With r2SCAN+rVV10, we obtain for AgSn4Se5 (I4/m) a DOS at EF with SOC of 0.29 per eV per atom. With DFT (r2SCAN), we obtain for Ba3InCl3F6 (P63/m) (at 300 K) a lattice thermal conductivity (kL) of 1.3 W/m·K, a κL (isotopically pure) of 1.3 W/m·K, a κL at 100 nm grain size of 1.0 W/m·K, a phononic thermal diffusivity of 0.69 mm²/s, a CV/V of 1.87 MJ/(m³ K) and an anharmonic phonon line width in % of frequency (heat-capacity-weighted average) of 4.3. With DFT (r2SCAN), we obtain for AgGaSe2O8 (C2/m) (+1.2% uniaxial strain along [001]) a strain energy Es of 0.092 meV atom⁻¹ and a uniaxial stress σ (positive in tension) of 0.574 GPa. With DFT (r2SCAN), we obtain for nickel zinc silicide (NiZnSi) (P4/nmm) a Ni–Si nearest-neighbor distance of 2.34 Å and a Zn–Si nearest-neighbor distance of 2.44 Å. Calculations on the Zn-Al compound Zn5Al (Amm2) with DFT (r2SCAN) yield a first-neighbor distance r(Zn–Zn) of 2.58 Å and a Zn–Al nearest-neighbor distance of 2.63 Å. Calculations on NZP-type BaTi4(PO4)6 (at 600 K) with DFT (r2SCAN) yield a phonon frequency below which 50% of the heat is carried for a grain size of 100 nm of 123 1/cm and a phonon frequency below which 90% of the heat is carried for a grain size of 100 nm of 410 1/cm. Calculations on the Ca-In-Sn compound Ca3In2Sn4 (C2/m) with DFT (r2SCAN) yield a free-carrier plasma energy without interband screening of 2.24 eV, a minimum unscreened plasma energy over polarizations of 1.14 eV, an energy of the lowest plasmon mode of 12.09 eV, a solar absorptance of an opaque sample of 45 %, a visible light transmittance of a 10 nm film of 17 % and a spectral extent of optical hyperbolicity of 0.00 eV. With r2SCAN+U, we obtain for cesium molybdenum oxide (CsMo3O9) (C2/m) a ⟨q_Bader⟩(Cs) of 0.93 e, a ⟨q_Bader⟩(Mo) of 2.74 e and a ⟨q_Bader⟩(O) of -1.02 e. Calculations on S substituting for F in yttrium indium fluoride (YInF6) (Fm-3m) (in the growth that favours it most) with r2SCAN with HSE06 band edges (remark: further charges may be stable) yield a midgap formation energy of 2.16 eV. Calculations on lithium tin fluoride (LiSnF3) (R3m) with DFT (r2SCAN) yield a ⟨q_Bader⟩(Li) of 0.92 e, a ⟨q_Bader⟩(Sn) of 1.59 e and a ⟨q_Bader⟩(F) of -0.84 e. With DFT (r2SCAN), we obtain for PdCuZn6 (R-3m) a real part of the dielectric function at 633 nm of -3.6 and an ε″(633 nm) of 16. Calculations on p-type conduction in Sn2As2Te5 (P-3m1) with r2SCAN + spin-orbit coupling (remark: The undoped crystal's own electrons and holes change the coefficient by 10 μV/K or more up to 10¹⁹ per cm³ at 300 K, up to 10²⁰ at 600 K and up to 10²⁰ at 900 K, and the second set's often at heavier doping and lower temperature too. Those values hang on the gap, and on giving electrons and holes the same relaxation time. r2SCAN usually makes a gap too narrow) yield a (S²σ/τ)_max at T = 300 K of 25 ×10¹⁰ W/(m K² s) and a (S²σ/τ)_max at T = 600 K of 43 ×10¹⁰ W/(m K² s). Calculations on the Pt-Au-Zn compound PtAuZn2 (Pmmm) with DFT (r2SCAN) yield an orbital-resolved DOS at EF for Pt 5d (eV⁻¹ per Pt atom) of 0.21, an orbital-resolved DOS at EF for Au 5d (eV⁻¹ per Au atom) of 0.080 and an orbital-resolved DOS at EF for Zn 3d (eV⁻¹ per Zn atom) of 0.006. With DFT (r2SCAN), we obtain for ZrGeSb (P4/nmm) a D_calc of 7.46 g/cc, a formation energy with respect to competing phases of 3 meV atom⁻¹, an energy of cohesion of 4.68 eV per atom and a density of states at the Fermi level of 0.32 per eV per atom. Calculations on CaCoCH (P42/mmc) with DFT (r2SCAN) yield a net magnetic moment μ of 0.00 μB/atom. Calculations on MoCuSi2 (C2/c) with DFT (r2SCAN) yield a D_calc of 6.89 g/cc, a formation energy with respect to competing phases of 53 meV atom⁻¹, an energy of cohesion of 5.02 eV per atom and a density of states at the Fermi level of 0.18 per eV per atom. With r2SCAN+U, we obtain for lithium nickel palladium oxide (Li4NiPdO6) (C2) a conduction-band effective mass of 1.80 m_0. Calculations on the Ag-Cu-Ni-Sn compound Ag2Cu4Ni3Sn3 (P3m1) with PET-OMat-S (machine-learned potential) yield an atomic volume of 14.9 Å^3/atom. Calculations on the Ag-Au-Sn compound Ag2Au4Sn (Cmmm) with DFT (r2SCAN) yield an imaginary part of the dielectric constant due to interband transitions at 0.5 eV of 79, an imaginary part of the dielectric constant due to interband transitions at 0.75 eV of 58, an imaginary part of the dielectric constant due to interband transitions at 1 eV of 42, an imaginary part of the dielectric constant due to interband transitions at 1.25 eV of 29, an imaginary part of the dielectric constant due to interband transitions at 1.5 eV of 20 and an imaginary part of the dielectric constant due to interband transitions at 2 eV of 11. Calculations on cadmium tin selenide (CdSn2Se3) (I4/mmm) with MACE-MPA-0 (machine-learned potential) yield a bulk modulus of 45 GPa. With DFT (r2SCAN), we obtain for Y4C2BiSb (P-6m2) an imaginary part of the dielectric constant due to interband transitions at 0.5 eV of 23, an imaginary part of the dielectric constant due to interband transitions at 0.75 eV of 22, an imaginary part of the dielectric constant due to interband transitions at 1 eV of 14, an imaginary part of the dielectric constant due to interband transitions at 1.25 eV of 12, an imaginary part of the dielectric constant due to interband transitions at 1.5 eV of 13 and an imaginary part of the dielectric constant due to interband transitions at 2 eV of 13. With hybrid DFT (HSE06), we obtain for magnesium hafnium sulfide (Mg6HfS8) (Fm-3m) an ion-clamped dielectric constant of 5.16, an index of refraction (n) of 2.27, a birefringence Δn of 0.000, a R (below Eg) of 0.151 and a clamped-ion polarisability of 39.3 Å³ per formula unit. Calculations on electrons in BaCdS2 (Pnma) with r2SCAN + spin-orbit coupling yield a 300 K Seebeck coefficient when doped to 1e+18 carriers per cubic centimeter of -355 μV/K, a 300 K Seebeck coefficient when doped to 1e+19 carriers per cubic centimeter of -171 μV/K and a 300 K Seebeck coefficient when doped to 1e+20 carriers per cubic centimeter of -53 μV/K. With r2SCAN+U, we obtain for potassium thallium neptunium fluoride (KTl2NpF8) (I-4m2) a net magnetic moment μ of 0.17 μB/atom. With r2SCAN+rVV10+SOC, we obtain for Mg2SnPbS2Se2 (Cm) (+2% uniaxial strain along [001]) an atomic volume of 23.0 Å^3/atom. Calculations on the Rh-In compound Rh2In (Pnma) with DFT (r2SCAN) yield a real part of the dielectric function at 633 nm of -12 and an ε″(633 nm) of 22. With r2SCAN+rVV10, we obtain for C2H7N4SBr (P-1) a lattice vibrational free energy at 50 K of 207 meV atom⁻¹, a lattice vibrational free energy at 100 K of 205 meV atom⁻¹, a lattice vibrational free energy at 200 K of 197 meV atom⁻¹, a lattice vibrational free energy at 298 K of 184 meV atom⁻¹, a lattice vibrational free energy at 600 K of 125 meV atom⁻¹ and a lattice vibrational free energy at 1000 K of 7 meV atom⁻¹. With r2SCAN+rVV10, we obtain for C8H18BrNO2SZn (P-1) an electric field gradient (EFG) Vzz at nitrogen nuclei of -8.85 ×10²¹ V/m², a N-site field-gradient asymmetry parameter of 0.05, a N NQCC (absolute value) of 4.37 MHz, a frequency of the uppermost N NQR line of 3.33 MHz, an electric field gradient (EFG) Vzz at zinc nuclei of -8.16 ×10²¹ V/m² and a Zn-site field-gradient asymmetry parameter of 0.49. With r2SCAN + spin-orbit coupling, we obtain for p-type conduction in Bi3SbTe6 (P21/m) (remark: The undoped crystal's own electrons and holes change the coefficient by 10 μV/K or more up to 10¹⁹ per cm³ at 600 K and up to 10²⁰ at 900 K, and the second set's often at heavier doping and lower temperature too. Those values, of which some even have their sign reversed, hang on the gap, and on giving electrons and holes the same relaxation time. r2SCAN usually makes a gap too narrow. HSE06 gives these bands a gap of 0.48 eV) a 300 K Seebeck coefficient when doped to 1e+18 carriers per cubic centimeter of 527 μV/K, a 300 K Seebeck coefficient when doped to 1e+19 carriers per cubic centimeter of 332 μV/K and a 300 K Seebeck coefficient when doped to 1e+20 carriers per cubic centimeter of 149 μV/K. Calculations on SnGe2Se3 (P3m1) with r2SCAN+rVV10 yield a rate of change of the band gap with pressure of -14.0 meV/GPa, a theoretical dE_g/d ln V of 0.46 eV, a theoretical dE_g^dir/d ln V of 1.46 eV and a modulus of hydrostatic compression of 33.0 GPa. Calculations on La10Ge3P3 (P-62m) with DFT (r2SCAN) yield an electric field gradient (EFG) Vzz at germanium nuclei of 4.74 ×10²¹ V/m², a Ge-site field-gradient asymmetry parameter of 0.11, a Ge NQCC (absolute value) of 22.4 MHz, a frequency of the uppermost Ge NQR line of 3.74 MHz, an electric field gradient (EFG) Vzz at phosphorus nuclei of 2.28 ×10²¹ V/m² and a P-site field-gradient asymmetry parameter of 0.72. Calculations on lead bromide (PbBr3) (C2/m) with r2SCAN+rVV10 yield an atomic volume of 35.1 Å^3/atom.